Computed values

Ca4Ag3Au [Pmm2] by DFT (r2SCAN) -> density of states at the Fermi energy 0.62 per eV per atom
CaIn2P2 [P63/mmc], temperature: 600 K by DFT (r2SCAN) -> lattice thermal conductivity along the a axis within a single 100 nm grain 2.1 W/m-K, grain-interior phonon thermal conductivity parallel to b at 100 nm grain size 2.1 W/m-K, c-axis κph within one 100 nm crystallite 1.5 W/m-K
zircon-type hafnium(IV) silicate, F-vacancy pair (FO–VHf) by PBE0 (remark: v_Hf(-4) may not be converged) -> E_bind (energy cost of separating the pair) for F_O (q = +1) + V_Hf (q = -4) ⇌ (F_O-V_Hf) (q = -3) 2.51 eV
NbRuSb half-Heusler, Se replacing Sb (SeSb), at the chemical potential limit most favorable to the defect by r2SCAN with HSE06 band edges (remark: further charges may be stable) -> formation energy ΔEf with the Fermi level at the center of the bandgap 0.74 eV
Pt3Sn2Ge2 [C2/m] by DFT (r2SCAN) -> elastic constant C11 197 GPa, elastic constant C12 72.1 GPa, elastic constant C13 95.4 GPa, elastic constant C22 152 GPa, elastic constant C23 110 GPa, elastic constant C33 151 GPa
Tl2TiO3 [Pnma] by DFT (r2SCAN) -> energy offset between the first and second valence bands 0.00 eV
C11H6O4 [P-1] by r2SCAN+rVV10 -> energy above the ground-state hull 239 meV atom⁻¹, cohesion energy 5.57 eV per atom, ρ 1.69 g/cc
LiScIrSb [F-43m] by DFT-LDA -> hole eff. mass (directional harmonic avg.) 0.322 m_0
Sc3Zr2 [C2/c] by DFT (r2SCAN) -> average Bader volume of Sc 15.6 Å3, average Bader volume of Zr 36.6 Å3
C28H28O2P2 [P-1] by r2SCAN+rVV10 shifted to the HSE06 gap -> 589 nm refractive index for polarization 44° off the c-axis 1.73, refractive index at 589 nm in a direction 36° from the b axis 1.80, real part of the refractive index at 589 nm with the electric field 47° off the a axis 1.93
LaZrCu10 [Pmmm] by DFT (r2SCAN) -> ωp 4.19 eV, Fermi velocity vF (rms) 3.73 ×10⁵ m/s, ρ0λ product 11.4 ×10⁻¹⁶ Ω m², min. plasma freq. 3.48 eV, highest plasma frequency ωp in any direction 5.24 eV, ρ0λ along the best axis 7.83 ×10⁻¹⁶ Ω m²
C14H19N7 [P-1] by hybrid DFT (HSE06) -> calculated lowest direct bandgap 5.54 eV, calculated SOC-corrected band gap 5.47 eV
Na2HgO2 [I4/mmm] by G0W0@r2SCAN -> calculated G₀W₀ gap 3.43 eV
Hf2MoFe5B2 [P4/mbm] by DFT (r2SCAN) -> Bader partial charge averaged over Hf sites 1.60 e, Bader partial charge averaged over Mo sites 0.25 e, Bader partial charge averaged over Fe sites -0.37 e, Bader partial charge averaged over B sites -0.80 e
NaHgTe [C2/m] by DFT (r2SCAN) -> cell length b 5.765 Å, cell parameter along the c axis 8.735 Å, ρ 5.787 g/cc, average nearest-neighbor distance 2.804 Å, average nearest-neighbor distance for tellurium atoms 2.695 Å
Mg3Au3Ga8 [Immm] by DFT (r2SCAN) -> Bader partial charge averaged over Mg sites 1.59 e, Bader partial charge averaged over Au sites -1.00 e, Bader partial charge averaged over Ga sites -0.22 e
half-Heusler MgPdSb [F-43m] by PBEsol with spin–orbit coupling -> λep 0.34, relative contribution of the three lowest phonon branches to λ 52 %, superconducting transition temperature 0.00 K, anisotropic Tc 0.00 K, electronic heat capacity coefficient renormalised by electron-phonon coupling 3.9 mJ/(K² mol of formula units), N(EF) for both spins 0.41 per eV per atom
W(110)/Ti-terminated Ti3SiC2(0001) by r2SCAN+rVV10 -> W_sep 5.16 J m⁻², work of adhesion (limited to the metal's work of cohesion) 5.16 J m⁻², angle of contact 71.5 °, equilibrium interface separation deq 2.45 Å
Na2B2O4(OH)4·6H2O [P-1] by r2SCAN+rVV10 shifted to the HSE06 gap -> direct absorption onset at α = 1 μm⁻¹ 6.82 eV, calculated onset–gap separation (E_onset − E_gap) 0.33 eV, direct absorption onset at α = 10 μm⁻¹ 8.54 eV, direct absorption coefficient at 589 nm 0.00 per μm, maximum theoretical PV efficiency for a 0.5-micrometer-thick absorber (direct absorption only) 0.0 %
BaGeF4 [Amm2] by DFT (PBEsol) -> lowest optical phonon frequency at Γ (imaginary shown as negative) 72.64 cm-1, mean electronic dielectric constant ε∞ 2.668, static refractive index n(0) averaged over directions 1.633
R-3m Y2C(0001)/Fm-3m Cu(100) stack, fit 2 by r2SCAN+rVV10 -> W_sep 2.91 J m⁻², minimum atom–atom distance between film and substrate 2.71 Å, contact potential across the interface -0.447 eV
Th4ScCoPd14(110) slab [C2/m] by DFT (r2SCAN) -> surface energy γ 1.56 J m⁻²
P21/c HfO2(10-1)/Fm-3m TbN(100) stack by r2SCAN+rVV10 -> W_sep 1.93 J m⁻², minimum atom–atom distance between film and substrate 2.14 Å, interfacial dipole 0.466 eV
WRhPt14 [P4/mmm] by PBEsol+DMFT -> largest long-lived d-shell local moment in the paramagnetic state 0.243 Bohr magnetons, largest instantaneous d-shell magnetic moment 1.284 Bohr magnetons